Computed values

Calculations on CsMnZrSe3 (#63) with r2SCAN+rVV10 yield a plasma frequency of 1.98 eV, a rms Fermi velocity of 3.84 ×10⁵ m/s, a resistivity times mean free path of 51.9 ×10⁻¹⁶ Ω m², a lowest plasma frequency of 0.10 eV, a highest plasma frequency of 2.80 eV and a resistivity times mean free path along best axis of 28.1 ×10⁻¹⁶ Ω m².

With r2SCAN+U and HSE06, we obtain for Ti2O2F3 (#9) a largest longitudinal e of 0.93 C/m², a largest longitudinal d of 7.2 pC/N, a largest shear d of 13.0 pC/N, a size of hydrostatic d of 1.8 pC/N, a largest longitudinal g of 33.8 mV m/N and a largest thickness coupling k2 of 1.9 %.

Calculations on NiRhPdPt (#119) with r2SCAN yield an interband ε2 (3 eV) of 14 and an interband ε2 (5 eV) of 5.1.

With r2SCAN+rVV10, we obtain for Tl2Ca(CO3)2 (R-3m) a mean Bader basin volume (Tl) of 26.2 Å³, a mean Bader basin volume (Ca) of 11.5 Å³, a mean Bader basin volume (C) of 3.3 Å³ and a mean Bader basin volume (O) of 14.8 Å³.

Calculations on Sc3Pt4In (Pmma) with r2SCAN yield a plasma frequency of 5.49 eV, a rms Fermi velocity of 6.67 ×10⁵ m/s, a resistivity times mean free path of 11.4 ×10⁻¹⁶ Ω m², a lowest plasma frequency of 4.96 eV, a highest plasma frequency of 6.32 eV and a resistivity times mean free path along best axis of 8.60 ×10⁻¹⁶ Ω m².

Calculations on Ca2P (#166) with r2SCAN+D3(BJ) yield a volume of 34.2 Å³ per atom.

With r2SCAN+rVV10 shifted to the HSE06 gap, we obtain for CsAcGeS4 (#11) a refractive index at 589 nm (at 39° from c) of 2.17, a refractive index at 589 nm (along b) of 2.21 and a refractive index at 589 nm (at 20° from a) of 2.25.

With r2SCAN with HSE06 band edges, we obtain for interstitial Zn in 8H-ZnS (P63mc) (in the growth that favours it most) (remark: further charges may be stable) a formation energy with Fermi level in mid gap of 2.10 eV.

With r2SCAN, we obtain for Rb6Ta5V5O28 (Pm) a bulk modulus of 102 GPa.

Calculations on C16H12N8Zn (#15) with r2SCAN+rVV10 yield a hole mass (at 16° from the normal to the bc plane) of 7.2 m_e, a hole mass (at 16° from c) of 36 m_e and a hole mass (along b) of 49 m_e.

With r2SCAN+rVV10, we obtain for CaIn3Bi4 (#12) an elastic constant (C11) of 56.5 GPa, an elastic constant (C12) of 41.7 GPa, an elastic constant (C13) of 37.6 GPa, an elastic constant (C22) of 53.8 GPa, an elastic constant (C23) of 43.7 GPa and an elastic constant (C33) of 57.4 GPa.

With r2SCAN+U, we obtain for LiCr2Mo3O12 (P-1) a formation energy of -2.08 eV per atom.